crystal  method  remark  result
Ni(111)–CaWO4(001) interface  r2SCAN+rVV10  this method failed a lab check: a work of adhesion's change between two substrates  W_sep 0.86 J/m^2; work of adhesion Wad (at most 2γ_metal) 0.86 J/m^2; θc 131 °
P-AuBr(001)/hexagonal MoSe2(0001) stack  r2SCAN+rVV10  -  W_sep 0.247 J/m^2; shortest interfacial contact distance 3.59 angstrom; interface dipole -0.0650 eV
rhombohedral Sb2Te3(0001)/chalcopyrite AgGaTe2(110) stack, coincidence cell 2  r2SCAN+rVV10  -  W_sep 0.203 J/m^2; shortest interfacial contact distance 3.55 angstrom; interface dipole 0.0137 eV
tetragonal Ni3P(110)/antiperovskite K3AuO(110) stack  r2SCAN+rVV10  this method failed a lab check: work of separation  W_sep 0.57 J/m^2
trigonal ZrS2(0001)/rhombohedral RbTmS2(10-14) stack  r2SCAN+rVV10  -  W_sep 0.306 J/m^2; shortest interfacial contact distance 3.24 angstrom; interface dipole 0.678 eV
orthorhombic AuSn4(001)/rhombohedral Al4C3(0001) stack  r2SCAN+rVV10  this method failed a lab check: work of separation  W_sep 0.65 J/m^2
Pnma GeSe(001) on Pn-3m SiC2N4(110)  r2SCAN+rVV10  -  W_sep 0.25 J/m^2; shortest interfacial contact distance 1.94 angstrom; interface dipole 0.05 eV
monoclinic Y2GeO5(20-1)/cubic Si(110) stack  r2SCAN+rVV10  -  W_sep 1.50 J/m^2; shortest interfacial contact distance 1.68 angstrom; interface dipole -1.95 eV